DFT results

## tetragonal In2SbAs (P-4m2)
PBEsol results
unit cell volume: 125.6 Å³
number of formula units Z: 1

## SnClF3 (R-3)
r²SCAN+rVV10 results
unit cell volume (hexagonal axes): 565.5 Å³
number of atoms in the cell: 30